Computed values

Crystal & Symmetry & Case & Method & Calculated electronic band gap [eV] \\
\hline
C₉H₁₀BF₄NO₂ & P1̄ & - & HSE06 & 3.65 \\
GdTaₓNb₁₋ₓO₄ (x = 0.25) & C2/c & randomly mixed alloy & HSE06 & 5.29 \\
(112̄0) InAsF₆ surface & R3̄ & film thickness 7.6 Å & HISS+SOC & 5.48 \\
Ru₂Ba₂Ge₂N & C2/m & - & r²SCAN & 0.00 \\